Q: What does r2SCAN meta-GGA give for W2Re4C3 [Pbcn, orthorhombic]?
A: The unit cell volume (36 atoms) is 433.4 Å³.